DFT results

When Pt2MnGa (space group Fm-3m) is calculated with GGA-PBEsol, the conventional cell volume is 230.8 Å³, the number of atoms in the cell is 16 and the volume per atom is 14.42 Å³. We ran LAK on cubic InSc₃N₄ (space group Pm3̄m, #221) and found that its conventional cell volume (8 atoms) is 96.29 Å³ and its volume per atom is 12.04 Å³.